First-principles data

## LaNiIn3 in #119
SevenNet-l3i5 (machine-learned potential) results
frequency of the lowest Γ-point optical mode (negative values denote imaginary frequencies): -65.84 cm^-1

## Bi2O2S in Pnnm
PET-MAD-S 1.6 (machine-learned potential) results
frequency of the lowest Γ-point optical mode (negative values denote imaginary frequencies): 15.39 cm^-1

## Li4ZnN2 in R-3m
PET-OMat-S (machine-learned potential) results
frequency of the lowest Γ-point optical mode (negative values denote imaginary frequencies): 206.9 cm^-1

## MgS in #136
GGA-PBEsol results
frequency of the lowest Γ-point optical mode (negative values denote imaginary frequencies): 40.23 cm^-1
average lattice thermal conductivity at 300 K: 14.89 W/(m K)
lattice thermal conductivity perpendicular to the c axis at 300 K: 13.39 W/(m K)
lattice thermal conductivity κ_L along c at 300 K: 17.88 W/(m K)
average κ_L at 300 K (isotopically pure): 15.29 W/(m K)

## Nb3CrRu4 in #229
PET-OMat-S (machine-learned potential) results
frequency of the lowest Γ-point optical mode (negative values denote imaginary frequencies): -57.99 cm^-1

## La2CoAg in P2/m
PET-OMat-S (machine-learned potential) results
frequency of the lowest Γ-point optical mode (negative values denote imaginary frequencies): 42.30 cm^-1

## Na2WO4 in I-42m
r²SCAN results
frequency of the lowest Γ-point optical mode (negative values denote imaginary frequencies): 118.3 cm^-1

## YCu2GeSi in #107
AM05 results
frequency of the lowest Γ-point optical mode (negative values denote imaginary frequencies): 91.37 cm^-1

## RuPt4 in #87
MACE-MPA-0 (machine-learned potential) results
frequency of the lowest Γ-point optical mode (negative values denote imaginary frequencies): 92.41 cm^-1

## AgCN in #160
DFT-LDA results
remark: doubtful: it relaxed to a cell whose proportions differ from the given one's by over 8%
frequency of the lowest Γ-point optical mode (negative values denote imaginary frequencies): 100.9 cm^-1

## NbPtGa in F-43m
DFT-LDA results
frequency of the lowest Γ-point optical mode (negative values denote imaginary frequencies): 196.8 cm^-1

## MgZn7S7Se in #156
r²SCAN results
frequency of the lowest Γ-point optical mode (negative values denote imaginary frequencies): 29.85 cm^-1
average lattice thermal conductivity at 300 K: 15.26 W/(m K)
lattice thermal conductivity perpendicular to the c axis at 300 K: 17.12 W/(m K)
lattice thermal conductivity κ_L along c at 300 K: 11.53 W/(m K)
average κ_L at 300 K (isotopically pure): 16.13 W/(m K)